crystal, symmetry, theory, ρ(300 K) [μΩ-cm]
Sc2BiO, P4/nmm, DFT (PBEsol), 40